DFT results

[r2SCAN+rVV10 shifted to the HSE06 gap] KAsBr4 (space group C2/c): n (E ∥ b, λ = 589 nm) = 2.20, n(589 nm) at 3° from the a axis = 2.22, 589 nm index of refraction with vibration direction nearly normal to (001) = 2.36
[r2SCAN+rVV10 shifted to the HSE06 gap] monoclinic C21H15F2NO (space group P21): n(589 nm) at 41° from the a axis = 1.75, n (E ∥ b, λ = 589 nm) = 1.85, n at 589 nm along the indicatrix axis 37° from the crystallographic c axis = 2.10
[r2SCAN+U shifted to the HSE06 gap] CaCoTeO6 (space group C2): n at 589 nm along the indicatrix axis 17° from the crystallographic c axis = 2.06, n(589 nm) at 18° from the a axis = 2.30, n (E ∥ b, λ = 589 nm) = 2.38
[r2SCAN shifted to the HSE06 gap] Sr2BiCu3O6 (space group P4/mmm): index of refraction at 589 nm for light polarized perpendicular to the c-axis = 2.64, refractive index at 589 nm for light polarized along c = 2.21
[r2SCAN+rVV10 shifted to the HSE06 gap] triclinic C12H11BrO4 (space group P-1): n at 589 nm along the indicatrix axis 44° from the crystallographic c axis = 1.60, principal refractive index at 589 nm (50° from b) = 1.92, n(589 nm) at 34° from the a axis = 2.50
[r2SCAN shifted to the HSE06 gap] Hg2(HF2)F3 (space group Cmcm): index of refraction for a-polarized light (589 nm) = 1.61, n (E ∥ b, λ = 589 nm) = 1.53, refractive index at 589 nm for light polarized along c = 1.61
[r2SCAN+U shifted to the HSE06 gap] RbU(PO4)2 (space group P-3m1): index of refraction at 589 nm for light polarized perpendicular to the c-axis = 1.70, refractive index at 589 nm for light polarized along c = 1.73
[r2SCAN shifted to the HSE06 gap] tetragonal RhAsO4 (space group I41md): index of refraction at 589 nm for light polarized perpendicular to the c-axis = 2.60, refractive index at 589 nm for light polarized along c = 2.85
[r2SCAN+U shifted to the HSE06 gap] hexagonal KMn(CO3)F (space group P-6c2): index of refraction at 589 nm for light polarized perpendicular to the c-axis = 1.62, refractive index at 589 nm for light polarized along c = 1.50
[r2SCAN+rVV10 shifted to the HSE06 gap] triclinic C15H11FO (space group P-1): principal refractive index at 589 nm (19° from b) = 1.58, n(589 nm) at 17° from the a axis = 1.94, n at 589 nm along the indicatrix axis 26° from the crystallographic c axis = 2.37
[r2SCAN+rVV10 shifted to the HSE06 gap] triclinic NaZn(OH)3·3H2O (space group P-1): n(589 nm) at 32° from the a axis = 1.50, n at 589 nm along the indicatrix axis 47° from the crystallographic c axis = 1.52, principal refractive index at 589 nm (36° from b) = 1.53
[r2SCAN+rVV10 shifted to the HSE06 gap] Cs2CuI2Br4 (space group I4/mmm): index of refraction at 589 nm for light polarized perpendicular to the c-axis = 2.40, refractive index at 589 nm for light polarized along c = 2.76
[r2SCAN+rVV10 shifted to the HSE06 gap] orthorhombic cesium thallium phosphide Cs2TlP (space group Imm2): index of refraction for a-polarized light (589 nm) = 2.83, n (E ∥ b, λ = 589 nm) = 1.89, refractive index at 589 nm for light polarized along c = 3.15
[r2SCAN shifted to the HSE06 gap] monoclinic strontium lanthanum protactinium oxide Sr2LaPaO6 (space group P21/c): 589 nm index of refraction with vibration direction nearly normal to (001) = 1.91, n (E ∥ b, λ = 589 nm) = 1.93, n(589 nm) at 5° from the a axis = 1.94
[r2SCAN shifted to the HSE06 gap] monoclinic silver cadmium protactinium oxide AgCd2PaO6 (space group C2/m): n at 589 nm along the indicatrix axis 57° from the crystallographic c axis = 2.08, n (E ∥ b, λ = 589 nm) = 2.49, n(589 nm) at 31° from the a axis = 2.62
[r2SCAN shifted to the HSE06 gap] trigonal bismuth tin tantalum oxide BiSnTaO6 (space group P-31c): index of refraction at 589 nm for light polarized perpendicular to the c-axis = 2.28, refractive index at 589 nm for light polarized along c = 2.24